Simulation summary

Task: estimate the r2SCAN meta-GGA result for YAu4 (I4/m).
Answer: Y 4d partial density of states at the Fermi level per eV per Y atom 0.60 and Au 5d partial density of states at the Fermi level per eV per Au atom 0.051

Q: What does r2SCAN meta-GGA give for CaMgNi (P-62m)?
A: The Ca 3d partial density of states at the Fermi level per eV per Ca atom is 0.27 and the Ni 3d partial density of states at the Fermi level per eV per Ni atom is 0.33.

Q: What does r2SCAN meta-GGA give for NiCu5Al6 (Cmmm)?
A: The Ni 3d partial density of states at the Fermi level per eV per Ni atom is 0.19, the Cu 3d partial density of states at the Fermi level per eV per Cu atom is 0.041 and the Al 3p partial density of states at the Fermi level per eV per Al atom is 0.13.

Task: estimate the r2SCAN meta-GGA result for BaRh6Ge3Si (P-6m2).
Answer: Ba 5d partial density of states at the Fermi level per eV per Ba atom 0.25, Rh 4d partial density of states at the Fermi level per eV per Rh atom 0.51, Ge 4s partial density of states at the Fermi level per eV per Ge atom 0.042, Ge 4p partial density of states at the Fermi level per eV per Ge atom 0.15 and Si 3p partial density of states at the Fermi level per eV per Si atom 0.11

Task: estimate the r2SCAN meta-GGA result for Sc5Rh6Sn (Immm).
Answer: Sc 3d partial density of states at the Fermi level per eV per Sc atom 0.26, Rh 4d partial density of states at the Fermi level per eV per Rh atom 0.44, Sn 5s partial density of states at the Fermi level per eV per Sn atom 0.027 and Sn 5p partial density of states at the Fermi level per eV per Sn atom 0.42

Q: What does r2SCAN meta-GGA give for Mg4Bi (I4/m)?
A: The Bi 6s partial density of states at the Fermi level per eV per Bi atom is 0.018 and the Bi 6p partial density of states at the Fermi level per eV per Bi atom is 0.25.

Task: estimate the r2SCAN meta-GGA result for Ag3Ga (Pmmn).
Answer: Ag 4d partial density of states at the Fermi level per eV per Ag atom 0.061, Ga 4s partial density of states at the Fermi level per eV per Ga atom 0.12 and Ga 4p partial density of states at the Fermi level per eV per Ga atom 0.59

Task: estimate the r2SCAN meta-GGA result for BaAl2Ge2 (I4/mmm).
Answer: Ba 5d partial density of states at the Fermi level per eV per Ba atom 0.13, Al 3p partial density of states at the Fermi level per eV per Al atom 0.15, Ge 4s partial density of states at the Fermi level per eV per Ge atom 0.050 and Ge 4p partial density of states at the Fermi level per eV per Ge atom 0.29

Q: What does r2SCAN meta-GGA give for FeAsSe (Pmn21)?
A: The Fe 3d partial density of states at the Fermi level per eV per Fe atom is 0.12, the As 4s partial density of states at the Fermi level per eV per As atom is 0.001, the As 4p partial density of states at the Fermi level per eV per As atom is 0.046 and the Se 4p partial density of states at the Fermi level per eV per Se atom is 0.084.

Task: estimate the r2SCAN meta-GGA result for TaNbW (Fmm2).
Answer: Ta 5d partial density of states at the Fermi level per eV per Ta atom 0.92, Nb 4d partial density of states at the Fermi level per eV per Nb atom 0.86 and W 5d partial density of states at the Fermi level per eV per W atom 0.61

Task: estimate the r2SCAN meta-GGA result for Rh2ZrAl (Fm-3m).
Answer: Rh 4d partial density of states at the Fermi level per eV per Rh atom 1.00, Zr 4d partial density of states at the Fermi level per eV per Zr atom 0.50 and Al 3p partial density of states at the Fermi level per eV per Al atom 0.53

Q: What does r2SCAN meta-GGA give for Nb4CoAs (P4/mcc)?
A: The Nb 4d partial density of states at the Fermi level per eV per Nb atom is 0.59, the Co 3d partial density of states at the Fermi level per eV per Co atom is 0.46, the As 4s partial density of states at the Fermi level per eV per As atom is 0.018 and the As 4p partial density of states at the Fermi level per eV per As atom is 0.044.

Task: estimate the r2SCAN meta-GGA result for HfZrTiNi2Pd2As4 (Pm).
Answer: Hf 5d partial density of states at the Fermi level per eV per Hf atom 0.21, Zr 4d partial density of states at the Fermi level per eV per Zr atom 0.24, Ti 3d partial density of states at the Fermi level per eV per Ti atom 0.42, Ni 3d partial density of states at the Fermi level per eV per Ni atom 0.18, Pd 4d partial density of states at the Fermi level per eV per Pd atom 0.078 and As 4s partial density of states at the Fermi level per eV per As atom 0.005

Task: estimate the r2SCAN meta-GGA result for Ca2RhGa7 (P-4m2).
Answer: Ca 3d partial density of states at the Fermi level per eV per Ca atom 0.27, Rh 4d partial density of states at the Fermi level per eV per Rh atom 0.77, Ga 4s partial density of states at the Fermi level per eV per Ga atom 0.047 and Ga 4p partial density of states at the Fermi level per eV per Ga atom 0.26

Task: estimate the r²SCAN+rVV10 result for NiAuTe2 (R-3m).
Answer: Ni 3d partial density of states at the Fermi level per eV per Ni atom 0.20, Au 5d partial density of states at the Fermi level per eV per Au atom 0.033, Te 5s partial density of states at the Fermi level per eV per Te atom 0.013 and Te 5p partial density of states at the Fermi level per eV per Te atom 0.34

Q: What does r²SCAN+U give for K3Cu2CrCl9 (C2/m)?
A: The Cu 3d partial density of states at the Fermi level per eV per Cu atom is 0.25, the Cr 3d partial density of states at the Fermi level per eV per Cr atom is 0.005 and the Cl 3p partial density of states at the Fermi level per eV per Cl atom is 0.033.